Simulation summary

Crystal  Space group  Theory  Result
Y3Pt4Ge13  #9  r²SCAN  DOS at EF with SOC 0.24 per eV per atom
HfNiGa  #189  r²SCAN  DOS at EF with SOC 0.26 per eV per atom
Ta2NbWCo2  Fmm2  r²SCAN  DOS at EF with SOC 0.75 per eV per atom; cohesion energy calculated with SO coupling 6.46 eV atom⁻¹
La6InSb2Te3  C2/m  r²SCAN+rVV10  DOS at EF with SOC 0.38 per eV per atom
Hf2FeCoIr2Ga2  #115  r²SCAN  DOS at EF with SOC 0.32 per eV per atom
ordered IrGa0.5Al0.5  #225  r²SCAN  DOS at EF with SOC 0.23 per eV per atom
Fe2CoPt6  Fmmm  r²SCAN  DOS at EF with SOC 0.47 per eV per atom; cohesion energy calculated with SO coupling 5.24 eV atom⁻¹
SrBi3  Pm-3m  r²SCAN+rVV10  DOS at EF with SOC 0.46 per eV per atom